Calculated properties

TaMoCo5Pt (space group No. 5); PBEsol+DMFT; electronic specific heat coefficient 32.896 mJ/(mol K²)
Ba4Mo2S7O (space group No. 12); PBEsol+DMFT; electronic specific heat coefficient 43.96 mJ/(mol K²)
CoNi(11-20) slab (space group No. 187), 6.1 Å film; PBEsol+DMFT; electronic specific heat coefficient 58.06 mJ/(mol K²)
YFe2Al2 (space group No. 139); PBEsol+DMFT; electronic specific heat coefficient 62.10 mJ/(mol K²)
GdNi2P2 (space group No. 139); PBEsol+DMFT; electronic specific heat coefficient 4.375 mJ/(mol K²)
TaNi7 (space group Fm-3m); PBEsol+DMFT; electronic specific heat coefficient 45.456 mJ/(mol K²)
TiRu2NiAl2 (space group No. 99); PBEsol+DMFT; electronic specific heat coefficient 5.070 mJ/(mol K²)
Zr2Ni2GeSi (space group No. 99); PBEsol+DMFT; electronic specific heat coefficient 9.564 mJ/(mol K²)
ZrScCo4Al2 (space group No. 123); PBEsol+DMFT; electronic specific heat coefficient 29.264 mJ/(mol K²)
HfTi2Zn3 (space group No. 123); PBEsol+DMFT; electronic specific heat coefficient 3.804 mJ/(mol K²)
Hf4VRuN4 (space group No. 8); PBEsol+DMFT; electronic specific heat coefficient 15.21 mJ/(mol K²)
Sr2Ni2S5O (space group No. 38); PBEsol+DMFT; electronic specific heat coefficient 10.97 mJ/(mol K²)
V2PdAuS4 (space group P312); PBEsol+DMFT; electronic specific heat coefficient 14.680 mJ/(mol K²)
Zr2NiBiP (space group P63/mmc); PBEsol+DMFT; electronic specific heat coefficient 11.465 mJ/(mol K²)
RuNiCuGa (space group No. 216); PBEsol+DMFT; electronic specific heat coefficient 13.748 mJ/(mol K²)
Co4Al3Ge (space group No. 123), -3% biaxial strain in the (001) plane, other dimensions held; PBEsol+DMFT; electronic specific heat coefficient 22.680 mJ/(mol K²)
CrIr (space group P4/mmm); PBEsol+DMFT; electronic specific heat coefficient 6.074 mJ/(mol K²)
YCo2Sb2 (space group No. 139); PBEsol+DMFT; electronic specific heat coefficient 41.410 mJ/(mol K²)
Mg2NiGaO6 (space group No. 146), on the lattice of Mg2PtGaO6; PBEsol+DMFT; electronic specific heat coefficient 9.61 mJ/(mol K²)
Nb2Ta2CN3 (space group No. 156), on the lattice of Nb2Mo2CN3; PBEsol+DMFT; electronic specific heat coefficient 9.552 mJ/(mol K²)
IrCoNi2Al4 (space group No. 47); PBEsol+DMFT; electronic specific heat coefficient 16.136 mJ/(mol K²)
TiTa2W3 (space group Amm2); PBEsol+DMFT; electronic specific heat coefficient 14.850 mJ/(mol K²)
ZnNiSb (space group F-43m); PBEsol+DMFT; electronic specific heat coefficient 2.850 mJ/(mol K²)
Ru2IrO6 (space group No. 164), +1.6% biaxial strain in the (0001) plane; PBEsol+DMFT; electronic specific heat coefficient 10.584 mJ/(mol K²)